Computed values

r²SCAN run on Y3Pd5 in Cmcm finished: C11 = 159 GPa, C12 = 79.5 GPa, C13 = 85.5 GPa, C22 = 151 GPa, C23 = 86.0 GPa, C33 = 154 GPa
r²SCAN run on AsB2Fe5 in I4/mcm, no. 140 finished: unsigned quadrupole coupling constant (QCC) of As = 59.6 MHz, highest-frequency As NQR line = 29.8 MHz
r²SCAN+rVV10 run on In3As5F12 in Cc finished: mean atomic volume = 17.8 Å³/atom
PET-OMat-S (machine-learned potential) run on Al6PSb5 in Pmm2, no. 25 finished: wavenumber of the lowest-lying optical phonon at the Brillouin zone centre (negative if imaginary) = 48.72 cm^-1, directionally averaged lattice thermal conductivity κ_L at room temperature = 19.33 W/m·K, average lattice thermal conductivity of the isotopically pure crystal at room temperature = 19.61 W/m·K
r²SCAN+U and HSE06 run on Ca2MoO6Sc in P21/c, no. 14 finished: ω_LO,max = 777 cm^-1
HSE06 + SOC run on OSiSr3 in Imma, no. 74, conduction electrons finished: Seebeck coefficient at 900 K and a carrier concentration of 1e+18 cm⁻³ = -192 μV K⁻¹, Seebeck coefficient at 900 K and a carrier concentration of 1e+19 cm⁻³ = -326 μV K⁻¹, Seebeck coefficient at 900 K and a carrier concentration of 1e+20 cm⁻³ = -160 μV K⁻¹
r²SCAN+rVV10 run on Ir(111) on TaSi2(10−11) (C40 structure) finished: equilibrium interface separation d_eq = 1.70 Å
r²SCAN run on FeMnP2 in Pmn21, no. 31 finished: net spin moment = 0.26 μB/atom
r²SCAN run on FeIr2 in I4/mmm, no. 139 finished: N(E_F) = 0.85 per eV per atom
r²SCAN with HSE06 band edges run on β-silicon nitride, point defect O(i) finished: PL band width W(300 K) for electron capture by the -1 state = 0.93 eV
r²SCAN run on AlMn2Pt9 in P4/mmm, no. 123 finished: logarithmic derivative of the magnetic moment with respect to volume = 0.48, B = 233 GPa
r²SCAN run on O6Y2 in R-3c, no. 167 finished: net spin moment = 0.00 μB/atom
r²SCAN+rVV10 shifted to the HSE06 gap run on F5OTl2U in I4mm, no. 107 finished: refractive index at 589 nm (E ⊥ c) = 1.76, refractive index along the c axis at 589 nm = 1.83
HSE run on BaO3Zn2 in Immm, no. 71 finished: mean atomic volume = 13.4 Å³/atom
r²SCAN with HSE06 band edges run on kotoite-type magnesium orthoborate, point defect O(i) finished: zero-phonon line for hole capture in charge state -1 = 3.69 eV, Franck-Condon shift d_FC for capture of a hole by a center of charge -1 = 3.16 eV
PBEsol + SOC run on Ti3Mn2Pt in P4/mmm finished: electrical resistivity along the a axis at room temperature = 20 micro-ohm cm, resistivity parallel to c at room temperature = 32 micro-ohm cm
r²SCAN run on CoGe2Sr in R-3m, no. 166 finished: intraband plasma frequency = 4.25 eV, square root of the mean-square Fermi velocity = 4.98 ×10⁵ m/s, product of electrical resistivity ρ and carrier mean free path λ = 15.5 ×10⁻¹⁶ Ω m², minimum plasma energy ħω_p = 2.94 eV, largest principal plasma frequency = 4.78 eV, product of resistivity and electron mean free path along the most favourable axis = 12.8 ×10⁻¹⁶ Ω m²
r²SCAN run on InSSeZr in R3m, no. 160 finished: mean atomic volume = 24.7 Å³/atom
r²SCAN run on Ga4La3Ru2 in C2/m, no. 12 finished: La 5d projected DOS at the Fermi level (states/eV per La atom) = 0.45, La 4f projected DOS at the Fermi level (states/eV per La atom) = 0.067, Ru 4d projected DOS at the Fermi level (states/eV per Ru atom) = 0.46, Ga 4s projected DOS at the Fermi level (states/eV per Ga atom) = 0.035, Ga 4p projected DOS at the Fermi level (states/eV per Ga atom) = 0.28
r²SCAN+rVV10 run on CaYbAsCl in R3m finished: ε_1 at 633 nm = 6.4, ε_2 at 633 nm = 1.9
AM05 run on Zr2AgGa in P4/mmm finished: wavenumber of the lowest-lying optical phonon at the Brillouin zone centre (negative if imaginary) = 114.3 cm^-1
r²SCAN+D3(BJ) run on bromoform (CHBr3) in P63, at 8 GPa finished: mean atomic volume = 17.5 Å³/atom
r²SCAN run on RhV4 in C2/m, no. 12 finished: C44 = 80.3 GPa, C55 = 88.3 GPa, C66 = 85.5 GPa, C15 = 4.9 GPa, C25 = 0.2 GPa, C35 = -2.4 GPa
r²SCAN run on AuCuSr2 in Fm-3m, no. 225 finished: mean atomic volume = 27.0 Å³/atom